BaYCuTe₃ (Cmcm, no. 63)
functional: r2SCAN meta-GGA
DOS effective mass of electrons mde: 0.593 m₀
minimum directional electron effective mass: 0.30 m₀
electron effective mass in the heaviest direction: 0.84 m₀
energy separation to the next conduction band at the CBM: 0.65 eV
valence-band DOS effective mass: 0.603 m₀
hole effective mass in the lightest direction: 0.322 m₀

AlGeTe (R-3m, no. 166)
functional: r2SCAN+rVV10
DOS effective mass of electrons mde: 0.13 m₀
minimum directional electron effective mass: 0.07 m₀
electron effective mass in the heaviest direction: 0.56 m₀
energy separation to the next conduction band at the CBM: 1.22 eV
valence-band DOS effective mass: 0.53 m₀
hole effective mass in the lightest direction: 0.15 m₀